{"compound": "SrYb2O4", "space_group": "Pnma", "experiment": "density = 8.42 g/cm³ (CaFe2O4 type, X-ray density, X-ray diffraction)", "method": "r²SCAN", "shear modulus μ [GPa]": 73.2, "elastic modulus [GPa]": 185, "Poisson's ratio ν": 0.26, "mass density [g/cm3]": 8.42, "K [GPa]": 128, "universal anisotropy index A^U": 0.16}
{"compound": "orthorhombic USeS", "space_group": "Pnma", "method": "HSE06", "calculated Eg [eV]": 0.5}
{"compound": "tetragonal MgNiO2", "space_group": "I4_1/amd", "system": "(101) surface, outermost layer NiO, subsurface MgO, from the bulk band edges", "method": "r²SCAN+U", "surface electron affinity [eV]": 1.9}
{"compound": "orthorhombic Ca2Al2Sn2O9", "space_group": "Pbcn", "system": "Sn vacancy defect", "method": "r²SCAN with HSE06 band edges", "zero-phonon line energy E_ZPL for capture of an electron by the defect with charge +1 [eV]": 2.86, "E_rel (e⁻ capture at q = +1) [eV]": 1.34, "average phonon energy ⟨ħω⟩ for electron trapping at a defect of charge +1 [meV]": 54, "lower bound on the Huang–Rhys factor S for electron capture in charge state +1": 24.7, "classical electron capture barrier ΔEb (initial charge +1) [eV]": 0.43, "photoluminescence peak energy for radiative recombination of a conduction-band electron with the defect in charge state +1 [eV]": 1.51}
{"compound": "orthorhombic Ca3InP3", "space_group": "Pnma", "system": "P-on-In antisite defect", "method": "r²SCAN with HSE06 band edges", "remark": "further charges may be stable", "photoluminescence linewidth at 300 K for recombination of a conduction-band electron with the defect in charge state +2 [eV]": 0.33}
{"compound": "orthorhombic URuS3", "space_group": "Pnma", "method": "r²SCAN shifted to the HSE06 gap", "calculated absorption onset relative to the band gap [eV]": 0.05, "threshold energy for direct absorption of 10 per micrometer [eV]": 1.85, "absorption coefficient at 589 nm from direct transitions [per μm]": 35, "ideal solar cell efficiency for a 0.5 μm thick absorber with direct absorption only [%]": 28.8}
{"compound": "4H-SiC", "space_group": "P63mc", "system": "O on C's site next to interstitial H", "method": "HSE06", "metastable charge-state transition level (3+/2+) referenced to the VBM [eV]": 1.45, "metastable charge-state transition level (3+/2+) under the CBM [eV]": 1.69, "metastable charge-state transition level (+/0) referenced to the VBM [eV]": 2.92, "metastable charge-state transition level (+/0) under the CBM [eV]": 0.22, "metastable charge-state transition level (0/−) referenced to the VBM [eV]": 2.93, "metastable charge-state transition level (0/−) under the CBM [eV]": 0.21}
{"compound": "trigonal SrZn2P2", "space_group": "P-3m1", "method": "r²SCAN", "E above hull [meV/atom]": 0.0, "cohesive energy [eV atom⁻¹]": 3.14, "mass density [g/cm3]": 4.55}
{"compound": "rhombohedral HgZn3S3Te", "space_group": "R3m", "method": "N12", "calculated Eg [eV]": 0.0}
{"compound": "orthorhombic Ag2FeF5", "space_group": "Immm", "method": "r²SCAN+U", "K/G": 3.16, "longitudinal sound velocity [km/s]": 4.12, "transverse sound velocity [km/s]": 1.94, "mean sound speed [km/s]": 2.19, "Debye temperature TD [K]": 272, "minimum phonon thermal conductivity [W/(m K)]": 0.78}
{"compound": "BeO", "space_group": "P42/mnm", "system": "+2% uniaxial strain along [110]", "method": "GGA-PBEsol", "lowest optical-branch frequency at the BZ center (negative for an imaginary mode) [cm^-1]": 184.2}
{"compound": "tetragonal Th3Ge2", "space_group": "P4/mbm", "method": "r²SCAN", "Th-projected mean phonon frequency [cm^-1]": 85, "Ge-projected mean phonon frequency [cm^-1]": 149}
{"compound": "orthorhombic Y6ZnAl5", "space_group": "Cmmm", "method": "r²SCAN", "volume [Å³ per atom]": 23}
{"compound": "rhombohedral CdAlSbTe", "space_group": "R3m", "method": "HSEsol", "remark": "without LO-TO splitting", "highest optical phonon frequency at Γ [cm^-1]": 319}
{"compound": "monoclinic La2MnScSe6", "space_group": "P2_1/c", "method": "r²SCAN+rVV10", "total magnetic moment per atom [μB/atom]": 0.0}
{"compound": "CaCu2O3", "space_group": "Pmmn", "method": "r²SCAN", "calculated Eg^dir [eV]": 1.20}